{"compound": "4Hc-TaSe2", "space_group": "P63mc", "method": "r²SCAN+rVV10", "net magnetization [μB per atom]": 0.26}